Compound & Space group & System & Theory & Remark & Energy of defect formation with the Fermi level at the gap centre [eV] \\
\hline
AgCd2AlS4 & I-42m & Li on Cd's site, in the growth that favours it most & r²SCAN with HSE06 band edges & further charges may be stable & 0.26 \\
Ba₂ZnSb₂ & Ibam & Sb self-interstitial, in the growth that favours it most & r²SCAN+rVV10 with HSE06 band edges & - & 1.72 \\
Ag₂MgGeO₄ & I-4 & N on the O site, in equilibrium with the phases into which the crystal would decompose & r²SCAN with HSE06 band edges & - & 4.78 \\
anti-K2NiF4-type Ca₄Sb₂O & - & Se on the Sb site, in the growth that favours it most & r²SCAN+rVV10 with HSE06 band edges & - & 0.02 \\
Sr5Mo2N7 & P-1 & Sr vacancy, site 2i at 0.1 0.21 0.42, in the growth that favours it most & r²SCAN with HSE06 band edges & further charges may be stable & 1.37 \\
AgBiP₂Se₆ & R-3 & F on the Se site, site 18f at 0.0 0.37 0.63, in the growth that favours it most & r²SCAN+rVV10 with HSE06 band edges & - & 0.96 \\
SnS2 & Fd-3m & Nd on Sn's site, in the growth that favours it most & r²SCAN with HSE06 band edges & further charges may be stable & 1.82 \\
Sr₃AlP₃ & Cmce & Fe on the Al site, in the growth that favours it most & r²SCAN+rVV10 with HSE06 band edges & - & 0.38 \\
PbSe₂ & Pa-3 & Se vacancy, in the growth that favours it most & r²SCAN+rVV10 with HSE06 band edges & further charges may be stable; From another starting structure this defect rearranged the whole cell, so a lower form exists, its energies are upper limits, and its levels may be wrong & 0.33 \\
Mg₂Pt₃O₈ & C2/m & Sc on the Mg site, in equilibrium with the phases into which the crystal would decompose & r²SCAN with HSE06 band edges & - & 1.60 \\
Y₄C₇ & P2₁/c & B on the C site, site 4e at 0.3 0.65 0.24, in the growth that favours it most & r²SCAN with HSE06 band edges & further charges may be stable & 0.71 \\
chalcopyrite CdGeP₂ & I-42d & Li on the Cd site, in the growth that favours it most & r²SCAN with HSE06 band edges & - & 0.24 \\
LiAsSe2 & Cc & F on Se's site, site 4a at 0.01 0.26 0.52, in the growth that favours it most & r²SCAN with HSE06 band edges & - & 1.59 \\
Ca2NF & Fd-3m & Ca vacancy, in the growth that favours it most & r²SCAN with HSE06 band edges & - & 3.02 \\
Ca₂Sb₂O₇ & Imma & Ca-on-Sb antisite defect, site 4d at 0.25 0.25 0.75, in the growth that favours it most & r²SCAN with HSE06 band edges & further charges may be stable & 4.39 \\
Cu₂HgSiTeS₃ & Cm & Cr on the Cu site, in the growth that favours it most & r²SCAN with HSE06 band edges & - & 0.98 \\
AgGaSiSe₄ & I-4 & Ga-on-Si antisite defect, in the growth that favours it most & r²SCAN+rVV10 with HSE06 band edges & further charges may be stable & -0.17 \\
stannite Cu2HgGeS4 & I-42m & Cu on Hg's site, in the growth that favours it most & r²SCAN with HSE06 band edges & - & 0.30 \\
Al3BC3 & P63cm & Be on B's site, site 4b at 1/3 2/3 0.26, in the growth that favours it most & r²SCAN with HSE06 band edges & - & 0.72 \\
Na₂Ge₃P₃ & C2/m & P vacancy, site 4i at 0.25 0 0.8, in the growth that favours it most & r²SCAN with HSE06 band edges & - & 1.50 \\
ZnGa₃ON₃ & P1 & O vacancy, site 1a at 0.48 0.48 0.7, in equilibrium with the phases into which the crystal would decompose & r²SCAN with HSE06 band edges & further charges may be stable & 1.55 \\
Zn3O(SO4)2 & P21/m & interstitial Zn, in the growth that favours it most & r²SCAN with HSE06 band edges & further charges may be stable & 1.94 \\
SiSeS & C2/m & interstitial H, in the growth that favours it most & r²SCAN+rVV10 with HSE06 band edges & - & 1.98 \\
dolomite CaMg(CO₃)₂ & - & La on the Ca site, in the growth that favours it most & r²SCAN with HSE06 band edges & - & 0.70 \\